HISS predicts that AlAuTe4Zn2 (I-42m) has a C13 of 44.34 GPa, a C33 of 76.62 GPa, a C44 of 33.74 GPa, a Hill-averaged Poisson ratio of 0.301, a polycrystalline longitudinal sound velocity of 3.787 km s⁻¹ and a v_t (polycrystal) of 2.022 km s⁻¹.
r2SCAN predicts that Mo3Pd2N (P4132) has a reflectivity at 450 nm of 64 %, a reflectivity at 550 nm of 65 %, a reflectivity at 633 nm of 67 % and a reflectivity at 650 nm of 67 %.
r2SCAN predicts that neutral Nb on the Co site in CoNb2Rh (P4/mmm) (calculated in a cell of 32 atoms) has a mean outward NN displacement Δr around the defect of 0.106 Å and a maximum change in position of a host atom of 0.265 Å.
the RPA on formation and cohesion (on r2SCAN's orbitals) gives AlCNSi (P3m1) a compound formation energy from RPA total energies of -0.94 eV atom⁻¹ and an E_coh (RPA) of 5.83 eV atom⁻¹.
r2SCAN+SOC gives the (100) PtRh2Ru surface (I-4m2) (5.7 Å slab) a N(E) within ~0.2 eV of E_F of 1.416 states/eV per atom.
HSE06 gives F2O6P2Ti (P-3) a theoretical minimum vertical gap between the valence and conduction bands of 5.04 eV and a bandgap calculated with spin–orbit coupling (SOC) of 4.98 eV.
r2SCAN with HSE06 band edges predicts that an O-site vacancy in Co3O6Y (C2/m) (8j, frac. coords. 0.23 0.33 0.69, atomic μ fixed by the host's decomposition phases) has a defect formation energy at the valence band maximum (q = +1) of 1.54 eV, a defect formation energy at the valence band maximum (q = 0) of 3.17 eV, a defect formation energy at the valence band maximum (q = -1) of 6.19 eV and a defect formation energy at the valence band maximum (q = -2) of 9.78 eV.
a search for surface states (r2SCAN+rVV10) gives Ca3Hg2Se5 (I-4m2) a theoretical extent of unoccupied surface states into the band gap of 0.00 eV, a theoretical extent of occupied surface states into the band gap of 0.00 eV and a theoretical energy range of the band gap covered by surface states of 0.00 eV.
r2SCAN + spin-orbit coupling gives C17H14N2O4 (P-1) a r²SCAN bandgap including SOC of 2.43 eV.
r2SCAN predicts that Ga7InO12 (P-1) has an electric field gradient (EFG) V_zz at indium nuclei of 5.01 ×10²¹ V/m², an In quadrupolar asymmetry parameter η_Q of 0.89, an In NQCC (absolute value) of 93.6 MHz and an In NQR frequency ν_NQR (highest line) of 14.6 MHz.
r2SCAN+rVV10 predicts that La2Ga2Se (R-3m) has a formation energy of -1.4 eV atom⁻¹.
HSE06 gives Cr2MnO8Sr (P-3m1) a theoretical minimum vertical gap between the valence and conduction bands of 2.66 eV.
r2SCAN predicts that iron tetranitride (C2/m) has a total magnetic moment per atom of 0.0 Bohr magnetons per atom.
r2SCAN predicts that GaNiPr (Pnma) has a Pr-5d N(E_F) per eV per Pr atom of 0.67, a Ni-3d N(E_F) per eV per Ni atom of 0.57, a Ga-4s N(E_F) per eV per Ga atom of 0.024 and a Ga-4p N(E_F) per eV per Ga atom of 0.52.
r2SCAN+U gives BaEuO4V (C2) a shortest V–O bond length of 1.88 Å, a shortest Eu–O bond length of 2.52 Å and a shortest Ba–O bond length of 2.53 Å.
r2SCAN gives Al4MoNi15 (P4/mmm) a Mo-4d N(E_F) per eV per Mo atom of 0.86, a Ni-3d N(E_F) per eV per Ni atom of 0.50 and an Al-3p N(E_F) per eV per Al atom of 0.13.